Computed values

| Crystal | Space group | System | Theory | Remark | γ_surf [J m⁻²] |
|---|---|---|---|---|---|
| La2NiGa6 | Fm-3m | (110) surface, 6.2 Å film | DFT-r2SCAN | - | 1.09 |
| HfTa8Pt8AuGa9(0001) | P31m | - | DFT-r2SCAN | may be polar | 1.87 |
| Li2Nb4O11 | C2/m | (010) surface, ending in Li2Nb4O11 over Li2Nb4O11 | r²SCAN+rVV10 | - | 0.75 |
| ordered Hg0.5Cd0.5In2Se4(311) | F-43m | - | DFT-r2SCAN | - | 0.37 |
| Ag4CuAl3(110) | P2/m | film thickness 9.8 Å | N12 | doubtful: it includes the strain energy of another functional's geometry | 0.96 |
| VMn2B4 | Immm | (015) surface | DFT-r2SCAN | - | 2.83 |
| Gd7Ir2Te2 | Imm2 | (021) surface | r²SCAN+rVV10 | - | 1.02 |
| Co8AlSi4(0001) | R-3m | - | DFT-PBEsol | - | 2.08 |
| Na3SrTa4O12 | Im-3 | (100) surface | DFT-r2SCAN | - | 1.28 |
| CaNiSb2 | P4/nmm | (100) surface, 4.3 Å film | HISS | doubtful: it includes the strain energy of another functional's geometry | 0.55 |
| tribarium silicate(301) | I4/mcm | - | DFT-r2SCAN | may be polar | 0.89 |
| NaTi2TaC2O2 | R-3m | (01-18) surface | DFT-r2SCAN | - | 1.28 |